First-principles data

According to rev-vdW-DF2, orthorhombic PdS$_{2}$ has a sliding energy barrier of 6.33 meV/Å² and an interlayer sliding barrier (at the harder gap if there are two) of 6.33 meV/Å².

At the r2SCAN+D4 level, NbS3-HP (P21/m) shows a sliding energy barrier of 2.84 meV/Å² and an interlayer sliding barrier (at the harder gap if there are two) of 2.84 meV/Å².

At the r2SCAN+D4 level, NbTe$_{2}$ (R3m, rhombohedral) shows a sliding energy barrier of 1.64 meV/Å² and an interlayer sliding barrier (at the harder gap if there are two) of 1.64 meV/Å².

At the r2SCAN+rVV10 level, Se$_{3}$Zr (P2$_{1}$/m, monoclinic) shows a sliding energy barrier of 2.55 meV/Å² and an interlayer sliding barrier (at the harder gap if there are two) of 2.55 meV/Å².

At the r2SCAN+rVV10 level, MgAl2Te4 (R-3m) shows a sliding energy barrier of 1.41 meV/Å² and an interlayer sliding barrier (at the harder gap if there are two) of 1.41 meV/Å².

According to r2SCAN+rVV10, ClNTa (R$\bar{3}$m, rhombohedral) has a sliding energy barrier of 1.10 meV/Å² and an interlayer sliding barrier (at the harder gap if there are two) of 1.10 meV/Å².

According to r2SCAN+rVV10, TiS5 (Cmcm) has a sliding energy barrier of 3.72 meV/Å² and an interlayer sliding barrier (at the harder gap if there are two) of 3.72 meV/Å².